* Ca2Ir5Ga2 (11-29) surface (R-3m, rhombohedral): r2SCAN (remark: on (11−29), next to Ca, Ga and Ir) r2SCAN dissociative adsorption energy of N2 (adjacent fragments) 0.37 eV